First-principles data

EAM (force field) run on ordered W0.5Mo0.5 (space group I4_1/amd, tetragonal) finished: cell volume V = 253.5 Å³, number of atoms in the cell = 16